DFT results

When Na2MnI2Cl2 [C2/m] is calculated with r2SCAN+U+rVV10, the magnetic moment per atom is 0.0 μB/atom.
When Ag2BeSnSe4(1 0 3) surface [I-4] (top layer Se, then Sn and, on the other side, top layer Ag, then Se and Ag) is calculated with r2SCAN+rVV10, the mean surface energy γ is 0.59 J/m^2 and the mean surface stress (f_xx + f_yy)/2 (tension positive) is 0.6 N/m.